Simulation summary

| formula | space group | system | functional | remark | formation energy for E_F in the middle of the band gap [eV] |
|---|---|---|---|---|---|
| BaGeOF4 | Pbcm | O vacancy, in the growth that favours it most | r²SCAN with HSE06 band edges | further charges may be stable | 1.69 |
| Mg4ZrN4 | P-1 | Al on Mg's site, site 2i at 0.26 0.74 0.5, in the growth that favours it most | r²SCAN with HSE06 band edges | - | -0.37 |
| InAl2P3 | Cc | interstitial P, in the growth that favours it most | r²SCAN with HSE06 band edges | further charges may be stable | 3.31 |
| Bi2 O21 S6 | P-1 | F_O center, most favourable growth environment for this defect, position 2i, (x, y, z) = (0.26, 0.72, 0.44) | r²SCAN with HSE06 band edges | - | 0.61 |
| K3 N11 P6 | P4_132 | Li_i center, at the chemical potentials of the host's decomposition phases | r²SCAN with HSE06 band edges | further charges may be stable | 1.71 |
| Cd1 S2 Zn1 | P-4m2 | V_Cd center, under the most favorable growth conditions for the defect | r²SCAN with HSE06 band edges | further charges may be stable | 1.80 |
| B2 O5 Pb2 | P1 | V_Pb center, 1a position (0.57, 0.95, 0.86), optimal growth conditions for forming this defect | r²SCAN with HSE06 band edges | further charges may be stable | 1.17 |
| Al1 Ga1 O4 Zn1 | Imma | In_Zn center, under the most favorable growth conditions for the defect | r²SCAN with HSE06 band edges | further charges may be stable | -0.39 |